Sr2AgPdNi2Au6 [C2]
functional: PBEsol
volume of the unit cell (24 atoms): 455.3 Å³
volume per atom: 18.97 Å³

Mg2 S1 Te6 Zn5 [Cm]
functional: r2SCAN
conventional cell volume (Z = 2): 797.0 Å³

Ba1 Cu2 O4 [I4₁/a]
functional: PBE
unit cell volume: 384.4 Å³
number of formula units Z: 4

Fe2 Ge1 Sc1 Si1 Zr1 [Pmma]
functional: r2SCAN
cell volume V (Z = 2): 193.1 Å³